Computed values

We ran PET-OMAD-S+D3(BJ) (machine-learned potential) on WMoS4 in P-6m2, no. 187 and found that its unit-cell volume (6 atoms) is 98.40 Å³.